First-principles data

Task: estimate the PET-OMat-S (machine-learned potential) result for cubic TiAgSn in F-43m, No. 216 (remark: not the ground state).
Answer: frequency of the lowest Γ-point optical mode (negative values denote imaginary frequencies) 157.7 cm-1